Computed values

crystal & symmetry & system & theory & remark & result & experiment \\
\hline
Zr$_2$VAl$_3$ & R$\bar{3}$m, no. 166 & spins alternating (10-10) planes & hybrid DFT (HSE06) & doubtful: it includes the strain energy of another functional's geometry & energy relative to the ferromagnetic start -85.21 meV per V atom & - \\
ScNb$_4$B$_6$P$_2$ & P$\bar{6}$m2, no. 187 & spin-orbit: if heavy & r2SCAN with the coupling to phonons & - & Sommerfeld coefficient γ in r2SCAN, with any correction for spin-orbit coupling 9.59 mJ/(mol K²) & - \\
RhB & Pnma, no. 62 & - & DFT (r2SCAN) & - & reflectance (450 nm) 54 %; reflectance (550 nm) 56 %; reflectance (633 nm) 57 %; reflectance (650 nm) 58 % & - \\
GdScH2Br4 & P-6m2 & - & r2SCAN+rVV10 & - & volume 21 Å³/atom & - \\
La$_3$In$_3$Al & C2/m, no. 12 & - & DFT (r2SCAN) & metallic, and in good metals electrons carry most of the heat & bulk over shear modulus 1.94; longitudinal sound speed 3.81 km/s; transverse sound speed 2.11 km/s; mean sound speed 2.35 km/s; Debye temperature 225 K; minimum lattice thermal conductivity 0.46 W/(m K) & - \\
CdSnBi$_2$ & Fm$\bar{3}$m, no. 225 & at 6 GPa & DFT (LDA) & - & density of states within about 0.2 eV of the Fermi level 0.551 states/eV per atom; mean Fermi velocity 9.199 10⁵ m/s & - \\
Mg$_2$Sb$_2$Te$_5$(0001) & P$\bar{3}$m1, no. 164 & - & DFT (r2SCAN) & - & surface ionization energy 5.0 eV & - \\
NiV(PO4)2 & P21/m & - & r2SCAN+U & - & electron effective mass 29.00 m_e & - \\
ScVZn$_4$ & F$\bar{4}$3m, no. 216 & - & DFT (r2SCAN) & - & nearest neighbours (Zn–Zn) 2.52 Å; nearest neighbours (Sc–Zn) 2.97 Å; nearest neighbours (V–Zn) 2.97 Å & - \\
Y$_3$Mg$_2$Ir$_2$PtZn & Amm2, no. 38 & - & DFT (r2SCAN) & - & quadrupole coupling size (Zn) 5.80 MHz; highest NQR line (Zn) 1.74 MHz & - \\
Fe$_2$TaTe$_3$ & P2$_1$/m, no. 11 & - & r2SCAN+rVV10 & - & rms displacement along one axis at 298 K (Fe) 0.095 Å; rms displacement along one axis at 298 K (Ta) 0.092 Å; rms displacement along one axis at 298 K (Te) 0.096 Å & - \\
Ba2Mn2OSe2F2 & I4/mmm & - & GW (G0W0 from r2SCAN) & - & quasiparticle weight at valence top 0.73; quasiparticle weight at conduction bottom 0.71 & - \\
AuSn & Pnma & neutral Sn vacancy, Sn-rich & DFT (r2SCAN) & - & unrelaxed formation energy 1.09 eV & - \\
Cs$_3$Sb$_2$Br$_9$ & P$\bar{3}$m1, no. 164 & - & r2SCANh & - & calculated band gap 2.6 eV & band gap = 2.36 eV (trigonal) \\
Ti$_2$FePtSb$_2$ & I$\bar{4}$2d, no. 122 & - & DFT (r2SCAN) & signs depend on the cell's orientation & Pockels coefficient (r63) 1.72 pm/V; Pockels coefficient (r41) 1.12 pm/V & - \\
Hf$_5$Fe$_3$ & P4/mmm, no. 123 & - & DFT (r2SCAN) & - & calculated band gap with spin-orbit coupling 0.00 eV & - \\